Calculated properties

- rhombohedral RbK2VBr6 (R3): r2SCAN+U+rVV10 valence-band effective DOS at 300 K 1.1e+21 cm⁻³, energy offset ΔE to the next same-spin valence band 0.00 eV, splitting between the highest spin-up and highest spin-down valence states 0.38 eV
- trigonal NaLiTcF6 (P-31c): r²SCAN valence-band effective DOS at 300 K 2.7e+21 cm⁻³, energy offset ΔE to the next same-spin valence band 0.00 eV, splitting between the highest spin-up and highest spin-down valence states 2.76 eV
- monoclinic NiH2P2O6·6H2O (P21/c): r2SCAN+U+rVV10 valence-band effective DOS at 300 K 9.9e+20 cm⁻³, energy offset ΔE to the next same-spin valence band 0.00 eV, splitting between the highest spin-up and highest spin-down valence states 0.20 eV
- RaMnF6 (R-3m): r2SCAN+U valence-band effective DOS at 300 K 4.5e+20 cm⁻³, energy offset ΔE to the next same-spin valence band 0.12 eV, splitting between the highest spin-up and highest spin-down valence states 0.10 eV
- orthorhombic Ba2ZnPuS5 (Cmc21): r2SCAN+rVV10 valence-band effective DOS at 300 K 1.1e+20 cm⁻³, energy offset ΔE to the next same-spin valence band 0.00 eV, splitting between the highest spin-up and highest spin-down valence states 0.20 eV
- LiTl2Pu3O12 (R-3m): r²SCAN valence-band effective DOS at 300 K 6e+19 cm⁻³, energy offset ΔE to the next same-spin valence band 0.33 eV, splitting between the highest spin-up and highest spin-down valence states 0.08 eV
- Tutton salt Rb2Ni(SeO4)2·6H2O: r2SCAN+U valence-band effective DOS at 300 K 3.1e+20 cm⁻³, energy offset ΔE to the next same-spin valence band 0.00 eV, splitting between the highest spin-up and highest spin-down valence states 0.33 eV
- orthorhombic vanadium(III) oxyfluoride (Ama2): r2SCAN+U valence-band effective DOS at 300 K 8.2e+19 cm⁻³, energy offset ΔE to the next same-spin valence band 0.08 eV, splitting between the highest spin-up and highest spin-down valence states 2.42 eV
- triclinic Ni2CoMn3(PO4)6 (P1): r2SCAN+U valence-band effective DOS at 300 K 1.8e+20 cm⁻³, energy offset ΔE to the next same-spin valence band 0.73 eV, splitting between the highest spin-up and highest spin-down valence states 0.86 eV
- monoclinic CuGeF6 (P21/c): r²SCAN valence-band effective DOS at 300 K 4.6e+20 cm⁻³, energy offset ΔE to the next same-spin valence band 0.00 eV, splitting between the highest spin-up and highest spin-down valence states 0.83 eV
- triclinic MgTi3V5O16 (P1): r2SCAN+U valence-band effective DOS at 300 K 9.7e+20 cm⁻³, energy offset ΔE to the next same-spin valence band 0.05 eV, splitting between the highest spin-up and highest spin-down valence states 2.08 eV
- ThV2O6 (C2/m): r2SCAN+U valence-band effective DOS at 300 K 4.4e+19 cm⁻³, energy offset ΔE to the next same-spin valence band 0.15 eV, splitting between the highest spin-up and highest spin-down valence states 1.68 eV
- monoclinic Co3Cr(PO4)4 (Pm): r2SCAN+U valence-band effective DOS at 300 K 3.4e+20 cm⁻³, energy offset ΔE to the next same-spin valence band 0.02 eV, splitting between the highest spin-up and highest spin-down valence states 0.64 eV
- Cr2ReO6 (P42/mnm): r2SCAN+U valence-band effective DOS at 300 K 2.3e+20 cm⁻³, energy offset ΔE to the next same-spin valence band 0.00 eV, splitting between the highest spin-up and highest spin-down valence states 1.49 eV
- rhombohedral KCo2CrCl8 (R-3): r2SCAN+U+rVV10 valence-band effective DOS at 300 K 4.7e+20 cm⁻³, energy offset ΔE to the next same-spin valence band 0.12 eV, splitting between the highest spin-up and highest spin-down valence states 0.08 eV
- rhombohedral Ti3VSb2(PO4)6 (R3): r2SCAN+U valence-band effective DOS at 300 K 1.5e+21 cm⁻³, energy offset ΔE to the next same-spin valence band 0.00 eV, splitting between the highest spin-up and highest spin-down valence states 0.74 eV